First-principles data

Within optB86b-vdW, tetragonal Li2AgPS4 (I-42m, No. 121) is found to have a volume of the conventional unit cell of 316.2 Å³ and a number of atoms in the cell of 16.
Ba2AuBi (Fm-3m) was studied in r2SCAN+rVV10, where its volume of the conventional unit cell (Z = 4) equals 568.8 Å³.
triclinic VAg2CaO4 (P-1, No. 2) was studied in r2SCAN+U, where its volume of the conventional unit cell (80 atoms) equals 1174 Å³.
Within LDA, AlB2-type TiB2 (P6/mmm, No. 191) is found to have a volume of the conventional unit cell (3 atoms) of 24.47 Å³.
tetragonal HfMgH4 (P4/mmm, No. 123) was studied in rev-vdW-DF2, where its volume of the conventional unit cell equals 51.48 Å³ and its number of formula units Z equals 1.
monoclinic ScLi4TeBr5 (C2/m, No. 12) was studied in r2SCAN, where its volume of the conventional unit cell (Z = 2) equals 542.1 Å³.
cubic AuCaBaAs (F-43m, No. 216) was studied in TM, where its volume of the conventional unit cell (Z = 4) equals 433.8 Å³.
LiNb3O8 (P21/c) was studied in r2SCAN, where its volume of the conventional unit cell (48 atoms) equals 551.0 Å³ and its volume per atom equals 11.48 Å³.
MgO2 (Pa-3) was studied in r2SCAN+D3(BJ), where its volume of the conventional unit cell equals 111.7 Å³ and its number of formula units Z equals 4.
tetragonal Sn2Hf4SiGeO16 (P-4m2, No. 115) was studied in r2SCAN, where its volume of the conventional unit cell (24 atoms) equals 291.1 Å³ and its volume per atom equals 12.13 Å³.
rhombohedral Mg5S4Se (R3m, No. 160) was studied in MACE-MPA-0 (machine-learned potential), where its volume of the conventional unit cell (hexagonal axes) equals 721.5 Å³ and its number of formula units Z equals 3.
monoclinic PbAg2Br4 (C2/m, No. 12) was studied in PBEsol, where its volume of the conventional unit cell (14 atoms) equals 434.6 Å³ and its volume per atom equals 31.04 Å³.